Simulation summary

When Ni<sub>5</sub>Al<sub>6</sub> in Immm is calculated with PET-OMat-S (machine-learned potential), the unit cell volume (22 atoms) is 281.5 Å³ and the volume per atom is 12.80 Å³. We ran DFT-PBEsol on Sr<sub>2</sub>Nb<sub>2</sub>O<sub>7</sub> in C2/m and found that its cell volume (Z = 2) is 386.2 Å³. When Al4PN3 in Pm-3m is calculated with DFT-PBEsol, the conventional cell volume is 83.23 Å³ and the number of formula units Z is 1. We ran optB88-vdW on Mo4S3Se4Te in P3m1 and found that its unit cell volume is 252.7 Å³ and its number of formula units Z is 1. We ran PBE+D3(BJ) on In2PAs in P3m1 and found that its cell volume is 107.6 Å³ and its number of formula units Z is 1. We ran PET-OMat-S (machine-learned potential) on anti-K2NiF4-type Ca<sub>4</sub>Sb<sub>2</sub>O and found that its volume of the unit cell is 363.4 Å³ and its number of formula units Z is 2. We ran DFT (LDA) on Cs2Ga2SeTe3 in C2 and found that its unit cell volume (16 atoms) is 559.9 Å³ and its volume per atom is 34.99 Å³. When Li10Hf2MoN8 in C2/m is calculated with DFT (r2SCAN), the unit-cell volume (Z = 4) is 825.7 Å³. When guyanaite (CrO(OH)) in Pmn2<sub>1</sub> is calculated with r2SCAN+rVV10, the cell volume (8 atoms) is 61.68 Å³. We ran DFT-PBE on In<sub>4</sub>AlGaAs<sub>3</sub>Sb<sub>3</sub> in Cm and found that its conventional cell volume (24 atoms) is 735.3 Å³. When CoNiGeSi in Pm is calculated with SevenNet-0 (machine-learned potential), the volume of the unit cell (Z = 2) is 101.2 Å³. We ran MACE-MPA-0 (machine-learned potential) on MgTiIrPt in I-4m2 and found that its cell volume is 121.7 Å³, its number of atoms in the cell is 8 and its volume per atom is 15.21 Å³. When AlBN<sub>2</sub> in Pmn2<sub>1</sub> is calculated with rev-vdW-DF2, the conventional cell volume (8 atoms) is 64.96 Å³. When Na2ZnGeBr6 in R3 is calculated with r2SCAN+rVV10, the unit-cell volume (hexagonal axes, 30 atoms) is 883.2 Å³. We ran r2SCAN+rVV10 on NbCoPd in Imm2 and found that its conventional cell volume (Z = 2) is 85.46 Å³. We ran SCAN on Ca<sub>5</sub>Te<sub>4</sub>Se in I4/m and found that its unit-cell volume is 621.0 Å³, its number of formula units Z is 2 and its volume per atom is 31.05 Å³.